HfW2Mn9 (R-3m) by DFT (r2SCAN) → worst-axis resistivity scaling figure of merit ρ0 × λ 50.3 ×10⁻¹⁶ Ω m²
δ′-NTi₂ (I4₁/amd, no. 141) by DFT (r2SCAN) → magnitude of e²qQ/h at the N site 0.071 MHz, highest N NQR frequency 0.053 MHz
CuLa₃Se₇Si (P6₃, no. 173), substitutional Mg on the La site, growth conditions most conducive to defect formation by r2SCAN+rVV10 with HSE06 band edges (remark: further charges may be stable) → formation energy with the Fermi level at midgap 0.74 eV
intermetallic Ni₂Pt₇ (P-31m, no. 162) by DFT (r2SCAN) → DOS at the Fermi level (SOC included) 0.72 per eV per atom, spin-orbit-corrected cohesive energy E_coh 5.10 eV per atom